Calculations on Na2CsP (space group R-3m, rhombohedral) with PBEsol yield a volume of 32 Å³/atom.